Ni1 Ru1 Si1(001) surface (space group Pnma, #62), 10.4 Å film by DFT-r2SCAN => density of states within about 0.2 eV of the Fermi level 0.889 states/eV per atom
Se1 Ti2 (space group P6_3/mmc, #194), on the lattice of Ti2Te by DFT-HSE06 => density of states within about 0.2 eV of the Fermi level 0.532 states/eV per atom
Fe2 Pt7 (space group P-31m, #162), +0.5% uniaxial strain along [0001] by BEEF-vdW => density of states within about 0.2 eV of the Fermi level 0.886 states/eV per atom, spin polarisation near the Fermi level -27.42 %, largest spin moment on one atom 3.104 μB
Al2 Co1 Cu1 Pt2 Ti2 (space group P-4m2, #115) by N12 (remark: not the ground state) => density of states within about 0.2 eV of the Fermi level 0.510 states/eV per atom, spin polarisation near the Fermi level -13.14 %, largest spin moment on one atom 1.377 μB
GaAl2PAs2 (space group Immm), (001) surface, 5.7 Å film by DFT-PBEsol => density of states within about 0.2 eV of the Fermi level 0.514 states/eV per atom
SrAlSi (space group Cmcm), on the lattice of CaAlSi by HISS => density of states within about 0.2 eV of the Fermi level 0.341 states/eV per atom
Cu1 Sc2 Y1(110) surface (space group Cmcm, #63), 12.7 Å film by DFT-HSE06 => density of states within about 0.2 eV of the Fermi level 0.711 states/eV per atom
Ag2 Bi2 Ca1 Li2 (space group R-3m, #166) by DFT-r2SCAN => density of states within about 0.2 eV of the Fermi level 0.141 states/eV per atom
Cr1 Mo1 V2 (space group P4/mmm, #123) by rMS-RPBEl => density of states within about 0.2 eV of the Fermi level 0.845 states/eV per atom, mean Fermi velocity 5.147 10⁵ m/s
Cu1 Mo1 Zn1 (space group P4mm, #99), on the lattice of MoIrZn by DFT-HSE06 => density of states within about 0.2 eV of the Fermi level 0.333 states/eV per atom
V4 W1 (space group I4/m, #87), +2% biaxial strain in the (001) plane by DFT-PBEsol => density of states within about 0.2 eV of the Fermi level 1.435 states/eV per atom, energy relative to the unstrained cell 11.27 meV/atom, mean in-plane stress, positive in tension 6.269 GPa
PbSi3C3Sn (space group Pm), -1% biaxial strain in the (001) plane by r2SCAN+rVV10 => density of states within about 0.2 eV of the Fermi level 0.284 states/eV per atom, energy relative to the unstrained cell 2.622 meV/atom, mean in-plane stress, positive in tension -2.660 GPa